Computed values

crystal	symmetry	method	remark	result
Ti5Ir	Cmmm, no. 65	r²SCAN	-	volume of the conventional unit cell 194.6 Å³; number of atoms in the cell 12; volume per atom 16.22 Å³
ordered Si0.375Ge0.625	P-43m, no. 215	GFN1-xTB (tight binding)	-	volume of the conventional unit cell (8 atoms) 187.4 Å³
LuTaCN	P4/nmm	r2SCAN+rVV10	-	volume of the conventional unit cell 95.68 Å³; number of atoms in the cell 8; volume per atom 11.96 Å³
CdHgSSe	P3m1	PBE	-	volume of the conventional unit cell 110.9 Å³; number of formula units Z 1
CoPt2NiAl4	Pm, no. 6	r²SCAN	-	volume of the conventional unit cell (Z = 1) 105.5 Å³
Ca2HfTiO6	P4/mcc	MACE-MPA-0+D3(BJ) (machine-learned potential)	-	volume of the conventional unit cell 242.4 Å³; number of formula units Z 2; volume per atom 12.12 Å³
TiFe6Ge6	P6/mmm, no. 191	r²SCAN	-	volume of the conventional unit cell (Z = 1) 176.5 Å³
AgCu5Al2	R-3m, no. 166	r²SCAN	-	volume of the conventional unit cell (hexagonal axes, Z = 3) 309.5 Å³
Cs2US4	I4/mmm	PBEsol	-	volume of the conventional unit cell (14 atoms) 455.4 Å³
WOF4	P-1, no. 2	RPBE	it relaxed far from the starting structure	volume of the conventional unit cell 545.3 Å³; number of atoms in the cell 24
InGa3Sb4	Pmm2	PBE	-	volume of the conventional unit cell (8 atoms) 251.4 Å³; volume per atom 31.42 Å³
CdZn5O6	Amm2, no. 38	SevenNet-0+D3(BJ) (machine-learned potential)	-	volume of the conventional unit cell (24 atoms) 353.4 Å³
Y3NiIr2Al3	P-62m, no. 189	r²SCAN	-	volume of the conventional unit cell (9 atoms) 167.3 Å³
Ag14RhI3F12	C2/m	r²SCAN	-	volume of the conventional unit cell (Z = 2) 985.8 Å³
NbP	Fm-3m, no. 225	revPBE	-	volume of the conventional unit cell (Z = 4) 131.6 Å³; volume per atom 16.45 Å³
beta-Mn-type Mo3Al2C	-	r²SCAN	-	volume of the conventional unit cell 322.4 Å³; number of atoms in the cell 24
K2BaSrSb2	P-4m2, no. 115	SevenNet-l3i5 (machine-learned potential)	-	volume of the conventional unit cell 276.2 Å³; number of formula units Z 1; volume per atom 46.03 Å³
CaY2Au2AgIn3	Imm2	PET-MAD-S 1.6 (machine-learned potential)	-	volume of the conventional unit cell 830.9 Å³; number of atoms in the cell 36; volume per atom 23.08 Å³
K2ZrTaO6	Fm-3m, no. 225	SevenNet-l3i5 (machine-learned potential)	-	volume of the conventional unit cell 564.3 Å³; number of formula units Z 4; volume per atom 14.11 Å³
MgBe2Hg9S6Te6	Cm, no. 8	r²SCAN	-	volume of the conventional unit cell (48 atoms) 1351 Å³
Ca2LaYIr2Zn2	C2, no. 5	SevenNet-l3i5 (machine-learned potential)	-	volume of the conventional unit cell 774.5 Å³; number of formula units Z 4; volume per atom 24.20 Å³
Nb2ZrC	P6_3/mmc, no. 194	PBEsol	-	volume of the conventional unit cell (Z = 2) 127.7 Å³
Zr2AuAg	P4mm, no. 99	PBEsol	-	volume of the conventional unit cell 77.35 Å³; number of atoms in the cell 4; volume per atom 19.34 Å³
Mg2Zr2Al	I4/mmm, no. 139	HSE12	-	volume of the conventional unit cell (Z = 2) 210.7 Å³
Ti3MoSe6	R-3, no. 148	r²SCAN	-	volume of the conventional unit cell (hexagonal axes) 617.8 Å³; number of formula units Z 3; volume per atom 20.59 Å³
Pd4CuAl3	P4/mmm, no. 123	r2SCAN+SOC	-	volume of the conventional unit cell (Z = 1) 111.2 Å³
covellite CuS	P6_3/mmc, no. 194	r²SCAN	-	volume of the conventional unit cell 201.2 Å³; number of formula units Z 6
La2Ru4Al3InB2	I4mm, no. 107	PET-MAD-S 1.6 (machine-learned potential)	-	volume of the conventional unit cell 411.4 Å³; number of atoms in the cell 24
Fe2RuSi2	C2/m, no. 12	PBE	-	volume of the conventional unit cell (20 atoms) 231.2 Å³
ScHf6N9	P-31m, no. 162	r²SCAN	-	volume of the conventional unit cell (16 atoms) 210.6 Å³; volume per atom 13.16 Å³
CuIrS2	P2_1/m, no. 11	LDA	-	volume of the conventional unit cell 140.0 Å³; number of formula units Z 2
Ti2PTe2	R-3m, no. 166	r2SCAN+rVV10	-	volume of the conventional unit cell (hexagonal axes, 15 atoms) 331.8 Å³; volume per atom 22.12 Å³